Calculations on tetragonal Ta2Co (I4/mcm) with the bands' velocities (r²SCAN, with PBEsol's spin-orbit correction) yield a ħω_p (r2SCAN, incl. any SOC correction) of 3.31 eV. Calculations on hexagonal ScHf2N3 (P63mc) (spin-orbit: if heavy) with the bands' velocities (r²SCAN, with PBEsol's spin-orbit correction) yield a ħω_p (r2SCAN, incl. any SOC correction) of 3.08 eV. With the bands' velocities (r²SCAN, with PBEsol's spin-orbit correction), we obtain for hexagonal Hf2BeB3 (P6/mmm) a ħω_p (r2SCAN, incl. any SOC correction) of 5.11 eV. Calculations on β-Sn (I41/amd) with the bands' velocities (r²SCAN, with PBEsol's spin-orbit correction) yield a ħω_p (r2SCAN, incl. any SOC correction) of 8.88 eV.